crystal  symmetry  system  theory  result
Nb2SiTe4  P2/m  -  r2SCAN+rVV10  unscreened plasma frequency 1.76 eV; rms band velocity at the Fermi level 3.40 ×10⁵ m/s; resistivity–mean free path product (ρλ) 62.9 ×10⁻¹⁶ Ω m²; smallest intraband plasma frequency 0.41 eV; maximum plasma frequency 2.16 eV; product of resistivity and electron mean free path along the most favourable axis 37.7 ×10⁻¹⁶ Ω m²
Pt5Cu4Zn intermetallic  P4/mmm  -  r2SCAN  principal component of the electric field gradient at the zinc site -2.87 ×10²¹ V/m²; EFG asymmetry (Zn) 0.00; Zn NQCC (absolute value) 8.46 MHz; highest Zn NQR frequency 2.54 MHz
RuTlF6 (ruthenium thallium fluoride)  R-3m  (11-20) face, 3.8 Å film  optPBE-vdW  net magnetization 0.38 μB per atom
film of tetragonal TiAlN2(001) [rock salt (100)] on orthorhombic OsP2(101)  -  -  r2SCAN+rVV10  closest atomic contact across the interface 2.56 Å; interfacial dipole energy -3.43 eV
Zr3Pd2Cu intermetallic  P4/mmm  -  r2SCAN  real permittivity ε′ at 633 nm -10; imaginary part of the dielectric constant at a wavelength of 633 nm 11
Ca2In5Ga  I4/mmm  -  r2SCAN  unscreened plasma energy of the conduction electrons 7.22 eV; minimum Drude plasma frequency over polarization directions 7.16 eV; lowest bulk plasmon energy 11.73 eV; −ε′/ε″ (633 nm) 1.8; fraction of incident sunlight absorbed by an opaque specimen 17 %; luminous transmittance of a 10 nm thick film 22 %
Zr2TaRu  Imm2  -  r2SCAN  principal component of the electric field gradient at the tantalum site 16.6 ×10²¹ V/m²; EFG asymmetry (Ta) 0.46; Ta NQCC (absolute value) 1274 MHz; highest Ta NQR frequency 267 MHz; principal component of the electric field gradient at the ruthenium site 1.97 ×10²¹ V/m²; EFG asymmetry (Ru) 0.09
CaPtAl2 intermetallic  R3m  -  r2SCAN  computed electronic band gap Eg with SOC included 0.00 eV
Ba4AsPI2  P2/m  -  r2SCAN+rVV10  me* at 11° from the ab-plane normal 0.47 m_e; electron effective mass perpendicular to that direction 0.46 m_e
P4ON6  Pnnm  electrons  HSE06 + SOC  Seebeck coefficient S at T = 600 K and doping concentration 1e+18 cm⁻³ -641 uV/K; Seebeck coefficient S at T = 600 K and doping concentration 1e+19 cm⁻³ -443 uV/K; Seebeck coefficient S at T = 600 K and doping concentration 1e+20 cm⁻³ -248 uV/K; Seebeck coefficient S at T = 600 K and doping concentration 1e+21 cm⁻³ -84 uV/K
Bi2CoMnO6  C2/c  at 300 K  r2SCAN+U  κ_lat (a axis) 2.5 W/m-K; lattice thermal conductivity along [010] 2.1 W/m-K; lattice thermal conductivity κl in the c direction 2.6 W/m-K
VMo2Cr  Fm-3m  -  r2SCAN  unscreened plasma energy of the conduction electrons 7.02 eV; lowest bulk plasmon energy 11.14 eV; fraction of incident sunlight absorbed by an opaque specimen 33 %; luminous transmittance of a 10 nm thick film 12 %; average imaginary part of the interband relative permittivity (800–2500 nm) 44
SrAu3Al3 intermetallic  Pmmn  -  r2SCAN  unscreened plasma energy of the conduction electrons 4.77 eV; minimum Drude plasma frequency over polarization directions 3.54 eV; lowest bulk plasmon energy 12.97 eV; −ε′/ε″ (633 nm) 1.1; fraction of incident sunlight absorbed by an opaque specimen 32 %; luminous transmittance of a 10 nm thick film 39 %
ZrSnGe2Se6  P312  start: r²SCAN, carriers: holes  G₀W₀@r2SCAN, with spin-orbit coupling where it matters, averaged at 300 K, over all directions  average hole effective mass (G0W0) 0.53 m_e
MnIn31Sn16Se16  P2  -  r2SCAN+rVV10  density ρ 5.45 g/cm³; decomposition energy (negative if stable) 69 meV atom⁻¹; energy of cohesion 3.15 eV per atom; total DOS at the Fermi energy 0.00 per eV per atom
InBr2F  Immm  -  r2SCAN+rVV10  F 2p PDOS per atom integrated over occupied states 5.6; VBM-referenced center of mass of the occupied F 2p partial DOS -3.35 eV